[PBEsol] SmAg2Ge2 (#139) (remark: other calculations of this phase find no net moment): magnetic moment = 5.70 μB per formula unit
[r2SCAN+rVV10] Ba2Mg2P3 (C2/m): magnetic moment = 0.00 μB per formula unit
[HSE06] FeCo4Pt6Cu (Pmm2) (remark: doubtful: the cell isn't fully relaxed; another spin order may be lower): magnetic moment = 14.76 μB per formula unit
[r2SCAN+rVV10] NaMo3Tc3Te3Se5 (#1): magnetic moment = 0.00 μB per formula unit
[r2SCAN+rVV10] K3ScCl6 (P21/c): magnetic moment = 0.00 μB per formula unit
[r2SCAN] Sc4PdPt2 (#166): magnetic moment = 0.00 μB per formula unit
[optB86b-vdW] Nb2Se (#139): magnetic moment = 0.00 μB per formula unit
[r2SCAN] Sr3Ni2Ge2H3F (#44): magnetic moment = 0.00 μB per formula unit